Simulation summary

With r²SCAN, we obtain for Pb13Rh4Eu3 in Pm-3n a unit cell volume of 1037 Å³ and a number of atoms in the cell of 40.
With r2SCAN0, we obtain for CoZr2 in I4/mcm a cell volume of 238.4 Å³ and a number of formula units Z of 4.
With HSE06, we obtain for D022 Al3Nb in I4/mmm a volume of the conventional unit cell (Z = 2) of 125.8 Å³.
With r2SCAN+rVV10, we obtain for ReV2S6 in Cm a cell volume of 306.5 Å³, a number of formula units Z of 2 and a volume per atom of 17.03 Å³.
With MACE-MPA-0 (machine-learned potential), we obtain for SnTi3C in Pm-3m a cell volume V (Z = 1) of 74.97 Å³.
With SevenNet-l3i5 (machine-learned potential), we obtain for MoCrCN in P3m1 a unit cell volume (Z = 1) of 38.75 Å³.
With r²SCAN, we obtain for Cs2Cu3ZrF12 in P21/m a cell volume of 567.7 Å³ and a number of formula units Z of 2.
Calculations on AgGeO5As in Pna21 with r2SCAN+rVV10 yield a volume of the conventional unit cell (Z = 8) of 797.4 Å³.
With PET-MAD-S 1.6 (machine-learned potential), we obtain for D022 TaPt3 in I4/mmm a volume of the conventional unit cell (Z = 2) of 125.0 Å³.
Calculations on GaCo4Ge3 in R3 with PBEsol yield a cell volume (hexagonal axes) of 286.1 Å³ and a number of atoms in the cell of 24.
Calculations on ZnMg2O3 in P-6m2 with PBE yield a unit-cell volume (12 atoms) of 138.1 Å³.
Calculations on KLiPdS2 in C2/m with r2SCAN+rVV10 yield a volume of the unit cell (Z = 4) of 411.0 Å³ and a volume per atom of 20.55 Å³.
With r²SCAN, we obtain for Fe6CoGe in R-3m a volume of the unit cell (hexagonal axes, 24 atoms) of 283.2 Å³.
With r²SCAN, we obtain for Ru2GaAlGe in I41/amd a cell volume of 550.8 Å³, a number of atoms in the cell of 40 and a volume per atom of 13.77 Å³.
With r2SCAN+rVV10, we obtain for TaS5 in Cmcm a unit cell volume of 505.4 Å³ and a number of formula units Z of 4.
Calculations on Cd3SSe2 in P3m1 with M06-SX yield a unit cell volume of 165.0 Å³ and a number of formula units Z of 1.